First-principles data

r²SCAN run on Au1 La3 S7 Sn1 (space group P6₃, #173) finished: La 5d PDOS per atom integrated over occupied states = 1.7, La 4f PDOS per atom integrated over occupied states = 0.2, band center ε_4f − E_VBM of occupied La states = -1.45 eV, Au 5d PDOS per atom integrated over occupied states = 9.6, band center ε_5d − E_VBM of occupied Au states = -3.39 eV, Sn 5s PDOS per atom integrated over occupied states = 1.2
r²SCAN run on CoNi2Se4 (space group C2/m) finished: V/N = 16.3 A^3/atom
HSE run on Ag2 Mg1 S4 Si1 (space group I4̄2m, #121) finished: computed smallest direct gap = 2.73 eV
GGA-PBEsol run on Ga3B4P7 (space group I-4m2), at 6 GPa finished: lowest zone-center optical phonon frequency (negative if imaginary) = 78.95 cm-1
HSE run on Au1 Rh2 Ti3 (space group P4/mmm, #123), Mn_Ti center (next to 8 Rh and 4 Ti), site fraction 1/12 finished: substitutional energy = 0.42 eV
r2SCAN+U run on Co1 H1 Li1 O5 S1 (space group P2₁/c, #14) finished: elastic constant C44 = 40.5 GPa, elastic constant C55 = 45.8 GPa, elastic constant C66 = 31.4 GPa, elastic constant C15 = 20.4 GPa, elastic constant C25 = 10.8 GPa, elastic constant C35 = 7.0 GPa
r²SCAN run on V₃Be/HfO₂ interface (remark: a learned potential made the glass) finished: metal work function after separation from the dielectric = 3.870 eV, work of adhesion Wad for rigid separation = 3.419 J m-2
r²SCAN run on Zr4AuAs (space group P4/mcc) finished: elastic constant C11 = 197 GPa, elastic constant C12 = 96.8 GPa, elastic constant C13 = 95.5 GPa, elastic constant C33 = 189 GPa, elastic constant C44 = 78.6 GPa, elastic constant C66 = 48.0 GPa
LDA run on Ag1 Cu5 Ni2 (space group Pmm2, #25) finished: electronic DOS in a window of about ±0.2 eV centered on the Fermi energy = 0.499 states/eV per atom
r²SCAN run on Be1 Cd1 P4 Sn2 (space group I4̄, #82) finished: electron-phonon coupling strength calculated with r2SCAN at a hole concentration of 0.05 per atom = 0.235, logarithmic average phonon frequency ω_log at 0.05 holes per atom in r2SCAN = 19.6 meV, r2SCAN superconducting transition temperature from anisotropic theory with 0.05 holes per atom = 0.0 K, SC transition temperature (r2SCAN, hole-doped, 0.05 h⁺/atom) = 0.0 K
r²SCAN run on Pd2Ag5Au2 (space group P-1) finished: resistivity × MFP, worst axis = 14.3 ×10⁻¹⁶ Ω m²
SevenNet-l3i5+D3(BJ) (machine-learned potential) run on Al1 Ge1 Sb1 Se1 (space group P3m1, #156) finished: elastic modulus C44 = 7.62 GPa, Voigt-Reuss-Hill Poisson ratio ν_VRH = 0.233